DFT results

Calculations on Ag1 Ni2 Si1 [Fm-3m, cubic] with DFT (LDA) yield a formation enthalpy of -0.12 eV/atom.

With DFT-r2SCAN, we obtain for Cr2 Lu1 Si2 [I4/mmm, tetragonal] (ISPIN = 1) a formation enthalpy of -0.31 eV/atom.

With DFT-PBE, we obtain for Hf2 Ir2 Sn1 [P3m1, trigonal] a formation enthalpy of -0.81 eV/atom.

Calculations on Ge1 N1 Sr3 [Pm-3m, cubic] with DFT-r2SCAN yield a formation enthalpy of -0.66 eV/atom.

Calculations on La1 Pt1 Si2 [Cmcm, orthorhombic] with DFT-r2SCAN yield a formation enthalpy of -1.10 eV/atom.

Calculations on GdPd2Cu3 [Imm2] with DFT-r2SCAN yield a formation enthalpy of -0.40 eV/atom.

Calculations on F2 H4 K1 Na5 [C2/m, monoclinic] with r²SCAN+rVV10 yield a formation enthalpy of -1.15 eV/atom.

Calculations on Cu1 Nb1 [P6<sub>3</sub>/mmc, hexagonal] with DFT-r2SCAN yield a formation enthalpy of 0.56 eV/atom.